Calculated properties

When Fe2CoAuN (space group P4/mmm, No. 123) is calculated with r²SCAN, the (V_xx − V_yy)/V_zz at the N site is 0.00 and the highest zero-field quadrupole resonance frequency of the N nuclei is 0.111 MHz.
When Rb2AgFeF6 (space group Fm-3m, No. 225) is calculated with r2SCAN+U, the (V_xx − V_yy)/V_zz at the F site is 0.00.
We ran r²SCAN on thiospinel ZnCo2S4 and found that its (V_xx − V_yy)/V_zz at the S site is 0.00, its size of the S NMR quadrupolar coupling C_Q is 2.32 MHz and its highest zero-field quadrupole resonance frequency of the S nuclei is 1.16 MHz.
We ran r²SCAN on La6Sn2C (space group Fm-3m) and found that its (V_xx − V_yy)/V_zz at the La site is 0.02.
When Ba4CuSb3O12 (space group Im-3m, No. 229) is calculated with r²SCAN, the (V_xx − V_yy)/V_zz at the Sb site is 0.00, the size of the Sb NMR quadrupolar coupling C_Q is 321 MHz and the highest zero-field quadrupole resonance frequency of the Sb nuclei is 96.2 MHz.
When CsLiNbCl6 (space group P-31c, No. 163) is calculated with r2SCAN+rVV10, the (V_xx − V_yy)/V_zz at the Nb site is 0.00, the size of the Nb NMR quadrupolar coupling C_Q is 127 MHz, the highest zero-field quadrupole resonance frequency of the Nb nuclei is 21.1 MHz, the electric field gradient (EFG) V_zz at chlorine nuclei is 8.00 ×10²¹ V/m², the (V_xx − V_yy)/V_zz at the Cl site is 0.37 and the size of the Cl NMR quadrupolar coupling C_Q is 15.8 MHz.